evGW0 from r2SCAN gives PdIBr [I-4] an evGW0 direct band gap of 1.91 eV.